Computed values

compound; symmetry; method; remark; result
ThMo2B6; Immm; r²SCAN; -; total magnetic moment 0.00 μB per formula unit
B3 MgO; -; HSE; -; magnetic moment 0.00 μB per formula unit
Ga2CrS4; P-3m1; r²SCAN+rVV10+SOC; another spin order may be lower; total magnetic moment 3.87 μB per formula unit
NiAg40Au15; P1; r²SCAN; -; total magnetic moment per formula unit 0.00 μ_B
NbTiN3; R-3; r²SCAN; -; magnetic moment 0.00 μB/formula unit
Ti7CoN8; Fm-3m; r²SCAN; the magnetic order is undecided; net magnetic moment 2.61 μB per formula unit
Cu3CoSe4; P-43m; r²SCAN; other calculations of this phase find no net moment; magnetic moment 3.78 μB per formula unit
Ir4Mo2NbTaSi4; Pm; r²SCAN; another spin order may be lower; magnetic moment per formula unit 1.63 μB
ScMnN2; I4_1/amd; r²SCAN; -; magnetic moment 0.00 μB per formula unit
Y2TeSe2; Immm; r²SCAN+rVV10; -; net moment per formula unit 0.00 μB
In2Sc4O; I4/mmm; r²SCAN+rVV10; -; net moment 0.00 μB/formula unit
AlFe3Mn4; R-3m; r²SCAN; -; magnetic moment 12.75 μB per formula unit
PuOBr; P4/nmm; PBEsol+SOC; other calculations of this phase find no net moment; total spin moment per formula unit 4.68 μB
Li2CuF6; P42/mnm; r²SCAN; -; magnetic moment 0.00 μB/formula unit
Ga3Co2Y; P6/mmm; r²SCAN; -; magnetic moment per formula unit 0.00 μB
La2K2Se3; R-3m; r²SCAN+rVV10; -; net moment 0.00 μB/formula unit
CaScO4B; Pnma; r²SCAN; -; total spin moment 0.00 μB per formula unit
SrI2; Pnnm; r²SCAN; -; total magnetic moment 0.00 μB/formula unit
GaZn2O2N; Cmc2_1; r²SCANh; -; net magnetic moment 0.00 μB per formula unit
AlNbZr2B8; P6/mmm; r²SCAN; -; net magnetic moment 0.00 μB per formula unit
Ta2CSe2; P-3m1; r²SCAN+D4; -; net magnetic moment 0.00 μB per formula unit
Fe2O3; Pnma; GGA-PBE; -; total magnetic moment 0.00 μB/formula unit
CoY2Sb; P2_1/m; r²SCAN; -; magnetic moment 0.00 μB per formula unit
IrRbF6; R-3m; PBEsol+SOC; other calculations of this phase find no net moment; net magnetic moment 0.99 μB per formula unit